Calculations on ZrSnO<sub>4</sub> in I4<sub>1</sub>/amd with PBEsol yield a unit cell volume of 314.0 Å³ and a number of atoms in the cell of 24.
Calculations on Ni<sub>2</sub>Pd<sub>2</sub>As<sub>3</sub>Te<sub>2</sub> in R3m with r2SCAN yield a unit-cell volume (hexagonal axes) of 517.6 Å³ and a number of atoms in the cell of 27.